With DFT-r2SCAN, we obtain for CuZn<sub>2</sub>InSe<sub>4</sub> (space group I-42m, #121) an average on-site harmonic force constant for copper of 61 N/m, an average on-site harmonic force constant for zinc of 93 N/m, an average on-site harmonic force constant for indium of 141 N/m and an average on-site harmonic force constant for selenium of 135 N/m.

Calculations on monoclinic CuNb<sub>2</sub>O<sub>6</sub> (space group P2<sub>1</sub>/c, #14) with DFT-r2SCAN yield an average on-site harmonic force constant for copper of 184 N/m, an average on-site harmonic force constant for niobium of 499 N/m and an average on-site harmonic force constant for oxygen of 223 N/m.

Calculations on ScH<sub>2</sub>Br (space group R-3m, #166) with r2SCAN+rVV10 yield an average on-site harmonic force constant for scandium of 172 N/m, an average on-site harmonic force constant for hydrogen of 66 N/m and an average on-site harmonic force constant for bromine of 99 N/m.

Calculations on Ca<sub>3</sub>Ga<sub>2</sub>P<sub>4</sub> (space group C2/c, #15) with DFT-r2SCAN yield an average on-site harmonic force constant for calcium of 72 N/m, an average on-site harmonic force constant for gallium of 144 N/m and an average on-site harmonic force constant for phosphorus of 131 N/m.

With r2SCAN+U+rVV10, we obtain for CdCl2-type NiI2 (space group R-3m) an average on-site harmonic force constant for nickel of 78 N/m and an average on-site harmonic force constant for iodine of 71 N/m.

Calculations on CuBF<sub>4</sub> (space group P2<sub>1</sub>/c, #14) with DFT-r2SCAN yield an average on-site harmonic force constant for copper of 104 N/m, an average on-site harmonic force constant for boron of 577 N/m and an average on-site harmonic force constant for fluorine of 226 N/m.

Calculations on Pb2O(SeO4) (space group C2/m) with DFT-r2SCAN yield an average on-site harmonic force constant for lead of 109 N/m, an average on-site harmonic force constant for selenium of 900 N/m and an average on-site harmonic force constant for oxygen of 212 N/m.

Calculations on CuSn(NH<sub>3</sub>)<sub>2</sub>(OH)<sub>6</sub> (space group P-1, #2) with r2SCAN+rVV10 yield an average on-site harmonic force constant for nitrogen of 830 N/m, an average on-site harmonic force constant for hydrogen of 259 N/m, an average on-site harmonic force constant for copper of 231 N/m, an average on-site harmonic force constant for tin of 456 N/m and an average on-site harmonic force constant for oxygen of 368 N/m.

With DFT-r2SCAN, we obtain for SnIrSe (space group P21/c) an average on-site harmonic force constant for tin of 168 N/m, an average on-site harmonic force constant for iridium of 255 N/m and an average on-site harmonic force constant for selenium of 191 N/m.

With r2SCAN+rVV10, we obtain for Sr<sub>3</sub>Si<sub>2</sub>P<sub>4</sub> (space group C2/c, #15) an average on-site harmonic force constant for strontium of 77 N/m, an average on-site harmonic force constant for silicon of 218 N/m and an average on-site harmonic force constant for phosphorus of 133 N/m.

Calculations on CaIn (space group I4/mmm, #139) with DFT-r2SCAN yield an average on-site harmonic force constant for calcium of 56 N/m and an average on-site harmonic force constant for indium of 52 N/m.

Calculations on As<sub>2</sub>Se<sub>2</sub>S (space group C2/m, #12) with r2SCAN+rVV10 yield an average on-site harmonic force constant for arsenic of 112 N/m, an average on-site harmonic force constant for selenium of 94 N/m and an average on-site harmonic force constant for sulfur of 93 N/m.